Q: What does r²SCAN give for Ca2AuGa5 [Cmcm]?
A: The unit cell volume (Z = 4) is 650.9 Å³.

Q: What does r²SCAN give for hexagonal CuNi$_{2}$Ru [P-6m2, no. 187]?
A: The unit-cell volume is 46.58 Å³, the number of atoms in the cell is 4 and the volume per atom is 11.65 Å³.

Q: What does optB88-vdW give for triclinic BiAgP$_{2}$S$_{6}$ [P-1, no. 2]?
A: The cell volume V is 448.8 Å³, the number of atoms in the cell is 20 and the volume per atom is 22.44 Å³.

Task: estimate the r2SCAN+rVV10 result for monoclinic AlTlLi$_{2}$Se$_{2}$S$_{2}$ [C2, no. 5].
Answer: cell volume V (16 atoms) 364.7 Å³

Task: estimate the DFT-LDA result for cubic AgRuO$_{3}$ [Fd-3m, no. 227].
Answer: unit cell volume (80 atoms) 966.6 Å³

Task: estimate the GGA-PBEsol result for monoclinic CaSbO$_{2}$Cl [P2$_{1}$/m, no. 11].
Answer: unit cell volume (10 atoms) 186.6 Å³

Q: What does MACE-MPA-0 (machine-learned potential) give for trigonal Pt$_{2}$RhFe$_{3}$ [P3m1, no. 156]?
A: The volume of the conventional unit cell (6 atoms) is 83.06 Å³.

Q: What does r²SCAN give for orthorhombic MnSrO$_{2}$ [Cmc2$_{1}$, no. 36]?
A: The unit cell volume (16 atoms) is 232.5 Å³.

Q: What does r2SCAN+D3(BJ)-ATM give for orthorhombic TiF$_{2}$Cl$_{2}$ [Cmmm, no. 65]?
A: The unit cell volume (10 atoms) is 227.1 Å³.

Q: What does r2SCAN+rVV10 give for cubic La$_{2}$CaSe$_{4}$ [Fd-3m, no. 227]?
A: The unit cell volume is 1905 Å³ and the number of atoms in the cell is 56.

Task: estimate the HSE12s result for orthorhombic Al$_{5}$Cu$_{2}$Ni$_{2}$Ru [Amm2, no. 38].
Answer: volume of the unit cell 250.2 Å³ and number of atoms in the cell 20

Q: What does MACE-MPA-0 (machine-learned potential) give for Cu2CdGeSeTe3 [Cm]?
A: The volume of the conventional unit cell is 453.1 Å³ and the number of atoms in the cell is 16.